r2SCAN run on YPt2In (No. 38) finished: plasma energy = 4.21 eV, RMS Fermi velocity = 6.70 ×10⁵ m/s, interconnect figure of merit ρλ = 20.5 ×10⁻¹⁶ Ω m², lowest free-carrier plasma energy = 2.56 eV, largest principal value of ωp = 5.44 eV, electrical resistivity times electron mean free path (ρ·λ) for transport along the best axis = 13.0 ×10⁻¹⁶ Ω m²
r2SCAN run on Ag2ZnInS4 (No. 82) finished: plasma energy = 2.17 eV, RMS Fermi velocity = 2.34 ×10⁵ m/s, interconnect figure of merit ρλ = 27.5 ×10⁻¹⁶ Ω m², lowest free-carrier plasma energy = 2.16 eV, largest principal value of ωp = 2.18 eV, electrical resistivity times electron mean free path (ρ·λ) for transport along the best axis = 26.2 ×10⁻¹⁶ Ω m²
r2SCAN run on Sc2Ir2Ga (No. 71) finished: plasma energy = 3.85 eV, RMS Fermi velocity = 4.76 ×10⁵ m/s, interconnect figure of merit ρλ = 17.0 ×10⁻¹⁶ Ω m², lowest free-carrier plasma energy = 2.91 eV, largest principal value of ωp = 5.14 eV, electrical resistivity times electron mean free path (ρ·λ) for transport along the best axis = 10.4 ×10⁻¹⁶ Ω m²
r2SCAN run on Ta3MnFe2 (No. 65) finished: plasma energy = 3.85 eV, RMS Fermi velocity = 3.79 ×10⁵ m/s, interconnect figure of merit ρλ = 14.2 ×10⁻¹⁶ Ω m², lowest free-carrier plasma energy = 3.65 eV, largest principal value of ωp = 3.96 eV, electrical resistivity times electron mean free path (ρ·λ) for transport along the best axis = 13.1 ×10⁻¹⁶ Ω m²
r2SCAN run on CaPdSi (No. 198) finished: plasma energy = 2.68 eV, RMS Fermi velocity = 5.21 ×10⁵ m/s, interconnect figure of merit ρλ = 36.7 ×10⁻¹⁶ Ω m²
r2SCAN run on La5Mn2B6 (No. 166) finished: plasma energy = 1.70 eV, RMS Fermi velocity = 1.82 ×10⁵ m/s, interconnect figure of merit ρλ = 33.7 ×10⁻¹⁶ Ω m², lowest free-carrier plasma energy = 1.46 eV, largest principal value of ωp = 1.81 eV, electrical resistivity times electron mean free path (ρ·λ) for transport along the best axis = 31.0 ×10⁻¹⁶ Ω m²
r2SCAN run on EuSi6 (No. 63) finished: plasma energy = 4.28 eV, RMS Fermi velocity = 6.63 ×10⁵ m/s, interconnect figure of merit ρλ = 19.9 ×10⁻¹⁶ Ω m², lowest free-carrier plasma energy = 2.28 eV, largest principal value of ωp = 6.54 eV, electrical resistivity times electron mean free path (ρ·λ) for transport along the best axis = 9.57 ×10⁻¹⁶ Ω m²
r2SCAN+rVV10 run on ordered Sn2.5Ge0.5Sb2 (No. 139) finished: plasma energy = 7.90 eV, RMS Fermi velocity = 12.0 ×10⁵ m/s, interconnect figure of merit ρλ = 10.3 ×10⁻¹⁶ Ω m², lowest free-carrier plasma energy = 7.84 eV, largest principal value of ωp = 8.03 eV, electrical resistivity times electron mean free path (ρ·λ) for transport along the best axis = 10.0 ×10⁻¹⁶ Ω m²
r2SCAN run on SrHfRh (No. 129) finished: plasma energy = 2.91 eV, RMS Fermi velocity = 3.26 ×10⁵ m/s, interconnect figure of merit ρλ = 21.0 ×10⁻¹⁶ Ω m², lowest free-carrier plasma energy = 1.67 eV, largest principal value of ωp = 3.36 eV, electrical resistivity times electron mean free path (ρ·λ) for transport along the best axis = 16.1 ×10⁻¹⁶ Ω m²
r2SCAN run on Y2Mg3Cu (No. 166) finished: plasma energy = 3.50 eV, RMS Fermi velocity = 4.24 ×10⁵ m/s, interconnect figure of merit ρλ = 17.7 ×10⁻¹⁶ Ω m², lowest free-carrier plasma energy = 3.46 eV, largest principal value of ωp = 3.52 eV, electrical resistivity times electron mean free path (ρ·λ) for transport along the best axis = 17.5 ×10⁻¹⁶ Ω m²
r2SCAN run on Ca2ZnAl (No. 225) finished: plasma energy = 5.57 eV, RMS Fermi velocity = 7.96 ×10⁵ m/s, interconnect figure of merit ρλ = 13.2 ×10⁻¹⁶ Ω m²
r2SCAN run on CrNiRuRh (No. 47) finished: plasma energy = 4.93 eV, RMS Fermi velocity = 3.80 ×10⁵ m/s, interconnect figure of merit ρλ = 8.51 ×10⁻¹⁶ Ω m², lowest free-carrier plasma energy = 4.61 eV, largest principal value of ωp = 5.15 eV, electrical resistivity times electron mean free path (ρ·λ) for transport along the best axis = 7.96 ×10⁻¹⁶ Ω m²
r2SCAN+U run on WO2 (No. 136) finished: plasma energy = 1.36 eV, RMS Fermi velocity = 4.03 ×10⁵ m/s, interconnect figure of merit ρλ = 110 ×10⁻¹⁶ Ω m², lowest free-carrier plasma energy = 0.94 eV, largest principal value of ωp = 1.52 eV, electrical resistivity times electron mean free path (ρ·λ) for transport along the best axis = 87.9 ×10⁻¹⁶ Ω m²
r2SCAN run on La5Y4Mg (No. 123) finished: plasma energy = 2.91 eV, RMS Fermi velocity = 3.49 ×10⁵ m/s, interconnect figure of merit ρλ = 21.5 ×10⁻¹⁶ Ω m², lowest free-carrier plasma energy = 0.92 eV, largest principal value of ωp = 3.51 eV, electrical resistivity times electron mean free path (ρ·λ) for transport along the best axis = 14.9 ×10⁻¹⁶ Ω m²
r2SCAN run on Ti4PdZn5 (No. 123) finished: plasma energy = 2.29 eV, RMS Fermi velocity = 2.76 ×10⁵ m/s, interconnect figure of merit ρλ = 27.2 ×10⁻¹⁶ Ω m², lowest free-carrier plasma energy = 1.21 eV, largest principal value of ωp = 2.66 eV, electrical resistivity times electron mean free path (ρ·λ) for transport along the best axis = 20.5 ×10⁻¹⁶ Ω m²
r2SCAN run on SrMg4Pt2 (P42/mnm) finished: plasma energy = 4.86 eV, RMS Fermi velocity = 6.79 ×10⁵ m/s, interconnect figure of merit ρλ = 15.9 ×10⁻¹⁶ Ω m², lowest free-carrier plasma energy = 4.69 eV, largest principal value of ωp = 5.18 eV, electrical resistivity times electron mean free path (ρ·λ) for transport along the best axis = 13.2 ×10⁻¹⁶ Ω m²
r2SCAN run on Ta2MoSi2 (No. 127) finished: plasma energy = 3.92 eV, RMS Fermi velocity = 4.22 ×10⁵ m/s, interconnect figure of merit ρλ = 14.4 ×10⁻¹⁶ Ω m², lowest free-carrier plasma energy = 3.65 eV, largest principal value of ωp = 4.05 eV, electrical resistivity times electron mean free path (ρ·λ) for transport along the best axis = 13.8 ×10⁻¹⁶ Ω m²
r2SCAN run on V4Ge2N (No. 55) finished: plasma energy = 2.43 eV, RMS Fermi velocity = 2.42 ×10⁵ m/s, interconnect figure of merit ρλ = 21.5 ×10⁻¹⁶ Ω m², lowest free-carrier plasma energy = 1.94 eV, largest principal value of ωp = 3.12 eV, electrical resistivity times electron mean free path (ρ·λ) for transport along the best axis = 13.6 ×10⁻¹⁶ Ω m²
r2SCAN run on Y4Cu2S (C2/m) finished: plasma energy = 2.10 eV, RMS Fermi velocity = 2.51 ×10⁵ m/s, interconnect figure of merit ρλ = 30.5 ×10⁻¹⁶ Ω m², lowest free-carrier plasma energy = 1.42 eV, largest principal value of ωp = 2.96 eV, electrical resistivity times electron mean free path (ρ·λ) for transport along the best axis = 17.0 ×10⁻¹⁶ Ω m²
r2SCAN run on V6CoIr5 (No. 12) finished: plasma energy = 2.93 eV, RMS Fermi velocity = 2.95 ×10⁵ m/s, interconnect figure of merit ρλ = 18.4 ×10⁻¹⁶ Ω m², lowest free-carrier plasma energy = 1.92 eV, largest principal value of ωp = 3.93 eV, electrical resistivity times electron mean free path (ρ·λ) for transport along the best axis = 10.2 ×10⁻¹⁶ Ω m²
r2SCAN run on CuAu5Si (No. 123) finished: plasma energy = 7.37 eV, RMS Fermi velocity = 10.5 ×10⁵ m/s, interconnect figure of merit ρλ = 9.99 ×10⁻¹⁶ Ω m², lowest free-carrier plasma energy = 7.16 eV, largest principal value of ωp = 7.47 eV, electrical resistivity times electron mean free path (ρ·λ) for transport along the best axis = 9.55 ×10⁻¹⁶ Ω m²
r2SCAN run on Sr2Rh3Ge2 (No. 51) finished: plasma energy = 2.49 eV, RMS Fermi velocity = 3.27 ×10⁵ m/s, interconnect figure of merit ρλ = 27.7 ×10⁻¹⁶ Ω m², lowest free-carrier plasma energy = 2.23 eV, largest principal value of ωp = 2.71 eV, electrical resistivity times electron mean free path (ρ·λ) for transport along the best axis = 23.9 ×10⁻¹⁶ Ω m²
r2SCAN run on Sc5Sb4Se (No. 71) finished: plasma energy = 3.00 eV, RMS Fermi velocity = 5.55 ×10⁵ m/s, interconnect figure of merit ρλ = 31.7 ×10⁻¹⁶ Ω m², lowest free-carrier plasma energy = 2.69 eV, largest principal value of ωp = 3.17 eV, electrical resistivity times electron mean free path (ρ·λ) for transport along the best axis = 29.3 ×10⁻¹⁶ Ω m²
r2SCAN run on Ti4WAl3 (No. 123) finished: plasma energy = 2.21 eV, RMS Fermi velocity = 1.89 ×10⁵ m/s, interconnect figure of merit ρλ = 20.5 ×10⁻¹⁶ Ω m², lowest free-carrier plasma energy = 2.20 eV, largest principal value of ωp = 2.25 eV, electrical resistivity times electron mean free path (ρ·λ) for transport along the best axis = 20.4 ×10⁻¹⁶ Ω m²